Calculated properties

| Crystal | Space group | Theory | Result |
|---|---|---|---|
| CaZrNi2As2 | P63/mmc | DFT-r2SCAN | mean interband ε2 from 800 to 2500 nm 18 |
| Y₄ScAg | P4/mmm, no. 123 | DFT-r2SCAN | states at the Fermi level 0.99 per eV per atom |